DFT results

According to DFT (r2SCAN), amorphous W-P-Si (24 at.% P and 21 at.% Si, balance W) (remark: a learned potential made the glass) has a Kubo-Greenwood resistivity at 300 K of 226 μΩ cm.
According to DFT (r2SCAN), amorphous Ca70Ti30 (remark: a learned potential made the glass; the alloy has partly unmixed) has a Kubo-Greenwood resistivity at 300 K of 117 μΩ cm.
At the DFT (r2SCAN) level, amorphous Ti-Al-W-Ta (30 at.% Al, 25 at.% W and 6 at.% Ta, balance Ti) (remark: a learned potential made the glass; some cells are partly ordered) shows a Kubo-Greenwood resistivity at 300 K of 191 μΩ cm.
According to DFT (r2SCAN), amorphous Zr51Ca28Ti16P5 (remark: a learned potential made the glass; the alloy has partly unmixed) has a Kubo-Greenwood resistivity at 300 K of 205 μΩ cm.
At the DFT (r2SCAN) level, amorphous Zr67Cu33 (remark: a learned potential made the glass) shows a Kubo-Greenwood resistivity at 300 K of 161 μΩ cm.
At the DFT (r2SCAN) level, amorphous MoSi (remark: a learned potential made the glass) shows a Kubo-Greenwood resistivity at 300 K of 230 μΩ cm.